DFT results

## lead zirconium sulfide PbZrS3 (Pnma)
r2SCAN results
unit cell volume: 492.6 Å³
number of formula units Z: 4

## BaCuSiGe2 (I4mm)
LDA results
unit cell volume (10 atoms): 193.8 Å³

## ordered Sn0.2Si0.8C (I-4m2)
r2SCAN results
unit cell volume: 226.8 Å³
number of atoms in the cell: 20
volume per atom: 11.34 Å³

## niobium tungsten sulfide NbW3S8 (Pm)
r2SCAN+D3(BJ) results
unit cell volume (Z = 1): 222.3 Å³
volume per atom: 18.53 Å³

## titanium vanadium tin sulfide TiV2SnS8 (P2/m)
r2SCAN+D3(BJ) results
unit cell volume (Z = 1): 232.8 Å³

## potassium thallium manganese chloride KTlMnCl6 (R3)
r2SCAN+U results
unit cell volume (hexagonal axes, 27 atoms): 752.5 Å³

## tungsten titanium oxide WTiO4 (Cmmm)
PET-OMAD-S (machine-learned potential) results
unit cell volume (Z = 2): 128.9 Å³

## sodium gallium hydride NaGaH8 (C2221)
r2SCAN results
unit cell volume: 564.8 Å³
number of formula units Z: 4

## In2PSb (P3m1)
MACE-MPA-0 (machine-learned potential) results
unit cell volume: 248.8 Å³
number of formula units Z: 2

## LaGeRuO6 (P-31m)
r2SCAN results
unit cell volume (Z = 2): 233.8 Å³
volume per atom: 12.99 Å³

## TaNb2Mo2W6 (Cm)
MACE-MPA-0 (machine-learned potential) results
unit cell volume (22 atoms): 363.3 Å³
volume per atom: 16.51 Å³

## La-Sc-Zr-Pt compound La2ScZrPt2 (Ibam)
r2SCAN results
unit cell volume (24 atoms): 609.4 Å³

## platinum zinc germanide PtZn2Ge (P63/mmc)
r2SCAN+SOC results
unit cell volume: 126.7 Å³
number of atoms in the cell: 8

## platinum gold telluride Pt2AuTe6 (P-31m)
LDA results
unit cell volume (Z = 1): 215.5 Å³
volume per atom: 23.95 Å³

## Li2Mg2PdCuSn2 (P-4m2)
r2SCAN results
unit cell volume (Z = 1): 132.8 Å³
volume per atom: 16.60 Å³

## K2SeBr6 (Fm-3m)
PBEsol results
unit cell volume: 1109 Å³
number of atoms in the cell: 36

## Mg2Ag2Ga2Se3S3 (P1)
r2SCAN0 results
unit cell volume: 281.5 Å³
number of formula units Z: 1
volume per atom: 23.46 Å³

## Ga5AlN6 (P3m1)
PET-OMAD-S (machine-learned potential) results
unit cell volume: 134.7 Å³
number of atoms in the cell: 12

## cesium copper protactinium chloride Cs2Cu3PaCl12 (R-3m)
r2SCAN+U+rVV10 results
unit cell volume (hexagonal axes): 1669 Å³
number of formula units Z: 3

## cubic BTO
SevenNet-0 (machine-learned potential) results
unit cell volume: 65.72 Å³
number of atoms in the cell: 5

## SnSiO4 (Cc)
r2SCAN results
unit cell volume: 391.1 Å³
number of formula units Z: 4

## W4FeB4 (C2/m)
PBEsol results
unit cell volume (Z = 2): 183.2 Å³

## Ni-Pd compound NiPd (Pm-3m)
r2SCAN results
unit cell volume: 25.94 Å³
number of atoms in the cell: 2

## NaBrF (I4/mmm)
LDA results
unit cell volume (12 atoms): 214.3 Å³

## barium arsenide Ba2As (Fm-3m)
rev-vdW-DF2 results
unit cell volume: 472.5 Å³
number of formula units Z: 4
volume per atom: 39.37 Å³

## potassium hypochromate (K3CrO4) (I-42m)
PBE results
unit cell volume (Z = 2): 305.6 Å³

## lanthanum iron aluminum selenide La2FeAlSe6 (Fm-3m)
PBEsol results
unit cell volume (40 atoms): 890.3 Å³
volume per atom: 22.26 Å³

## BaBrI (F-43m)
r2SCAN results
unit cell volume: 527.1 Å³
number of formula units Z: 4
volume per atom: 43.93 Å³

## SnGeSi2O8 (C2)
SevenNet-l3i5 (machine-learned potential) results
unit cell volume: 390.6 Å³
number of formula units Z: 2

## low quartz (silicon dioxide)
MACE-MPA-0 (machine-learned potential) results
unit cell volume: 120.4 Å³
number of formula units Z: 3

## magnesium nickel carbide Mg2Ni4C (I41/amd)
r2SCAN results
unit cell volume (Z = 4): 324.5 Å³
volume per atom: 11.59 Å³

## diyttrium carbide (Y2C) (P63/mmc)
r2SCAN results
unit cell volume (Z = 2): 139.6 Å³